Calculations on PuTa6Cl18 (R-3, #148) with r2SCAN+U yield a site moments (Pu) of 4.73 μB and a site moments (Ta) of -0.06 μB.